{"compound": "GaMoO3", "space_group": "P-1", "method": "DFT (r2SCAN)", "unit-cell volume [Å³]": 104.8, "number of formula units Z": 2}